First-principles data

[r2SCAN+rVV10] amorphous TiNbTaOx (Ti:Nb:Ta = 67:27:6) (remark: a learned potential made the glass): density ρ = 4.36 g/cm^3
[r²SCAN] VCa₆N₅ (P6₃/mcm, hexagonal): Ca RMS displacement per axis at 298 K = 0.100 angstrom, V RMS displacement per axis at 298 K = 0.076 angstrom, N RMS displacement per axis at 298 K = 0.103 angstrom
[r2SCAN with HSE06 band edges] CNAS (NbAl₃Ca₃Si₂O₁₄), interstitial H atom: photoluminescence linewidth at 300 K for recombination of a valence-band hole with the defect in charge state 0 = 0.79 eV
[HSE06+SOC] MgAg₂P₂S₆ (C2/c, monoclinic), hole carriers: (PF/τ)_max (300 K) = 14 ×10¹⁰ W/(m K² s), (PF/τ)_max (600 K) = 32 ×10¹⁰ W/(m K² s), (PF/τ)_max (900 K) = 42 ×10¹⁰ W/(m K² s)
[r2SCAN+SOC] barium tetraborate (Pnma, orthorhombic): spin splitting of the valence band = 0.00 meV, coefficient α of the SOC-induced valence-band spin splitting = 0.00 eV Å, energy separation of the spin-split conduction bands = 0.00 meV, conduction-band spin-splitting constant α = 0.00 eV Å
[r²SCAN] MgScCF (P6₃mc, hexagonal): density ρ = 3.05 g/cm^3, energy above the convex hull of competing phases = 95 meV per atom, cohesive energy = 5.21 eV atom⁻¹
[HSE06+SOC] K2NiF4-type ZrBa₂S₄, hole carriers: thermopower at 600 K for a doping level of 1e+18 cm⁻³ = 701 μV/K, thermopower at 600 K for a doping level of 1e+19 cm⁻³ = 503 μV/K, thermopower at 600 K for a doping level of 1e+20 cm⁻³ = 310 μV/K, thermopower at 600 K for a doping level of 1e+21 cm⁻³ = 147 μV/K
[r2SCAN+rVV10] HgNa₂I₄ (Fd-3m, cubic): E above hull = 31 meV per atom, cohesive energy = 2.21 eV atom⁻¹, density ρ = 4.81 g/cm^3, spin-orbit-corrected formation energy per atom = -0.943 eV atom⁻¹
[GGA-PBEsol] SnHfGe₂O₈ (C2/m, monoclinic): calculated widest band gap in the vicinity of the Fermi level = 1.798 eV, calculated energy separation between the highest filled and lowest empty states = 1.798 eV
[HSE] LiEu₄C₃N₆I₃ (P6₃/mmc, hexagonal), (11-21) surface plane, N termination above C (out of LiC₃) and N, from the bulk band edges: surface ionization energy = 4.4 eV
[MACE-MPA-0 (machine-learned potential)] Cs2MoOCl5 (I4mm): V/N = 31 Å³ per atom
[GGA-PBEsol] Al₄Pd₂Li (R-3m, rhombohedral): G = 49 GPa, E-modulus = 129 GPa